| formula | symmetry | theory | remark | result |
|---|---|---|---|---|
| LiBiGe₂O₆ | C2/c, #15 | r²SCAN | - | energy above the hull (EAH) 63 meV atom⁻¹; cohesive energy 4.61 eV atom⁻¹; D_calc 5.53 g/cm3; E_form (SOC) -1.694 eV atom⁻¹ |
| NaBaVF₆ | P312, #149 | r²SCAN+U | - | energy above the hull (EAH) 26 meV atom⁻¹; D_calc 3.66 g/cm3 |
| Cs₂RbH₃ | I4/mmm, #139 | r²SCAN+rVV10 | - | energy above the hull (EAH) 11 meV atom⁻¹; cohesive energy 1.85 eV atom⁻¹; D_calc 3.32 g/cm3 |
| RbNa₂Fe₃(P₂O₇)₂Cl | C2/c, #15 | r²SCAN+U | - | energy above the hull (EAH) 0.0 meV atom⁻¹; D_calc 3.49 g/cm3 |
| RbAsF₄ | P2₁, #4 | r²SCAN | - | energy above the hull (EAH) 0.0 meV atom⁻¹; cohesive energy 3.76 eV atom⁻¹; D_calc 3.58 g/cm3 |
| C₁₁H₈AgN₅O₃ | P-1, #2 | r²SCAN+rVV10 | - | energy above the hull (EAH) 411 meV atom⁻¹; cohesive energy 4.97 eV atom⁻¹; D_calc 2.19 g/cm3 |
| PaPuSe₄ | P4/mmm, #123 | r²SCAN+rVV10 | One compound that might be among its lowest competing phases, PaPu2Se5 (structure by analogy, space group Pnma, with 32 atoms in its primitive cell), went uncalculated, so the energy above the hull may be too low | energy above the hull (EAH) 11 meV atom⁻¹ |
| K₃Sm₂AcSe₆ | C2/m, #12 | r²SCAN+rVV10 | 4f levels left out | energy above the hull (EAH) 9 meV atom⁻¹; D_calc 4.98 g/cm3; E_form (SOC) -2.047 eV atom⁻¹ |